Computed values

Calculations on Na3InI2Cl4 (No. 2) (+1% biaxial strain parallel to (001)) with DFT-HSE06 (remark: without LO-TO splitting) yield a highest zone-center phonon of 222 cm-1.